DFT results

We ran r²SCAN on In substituting for Ca in orthorhombic CaTiO3 in Pnma (1 in 8) and found that its cell length a is 5.451 Å, its unit-cell parameter b is 7.631 Å, its cell length c is 5.343 Å, its ⟨dNN⟩ (dopant site, 8-fold coordination) is 2.421 Å and its change in average atomic volume is -0.259 %.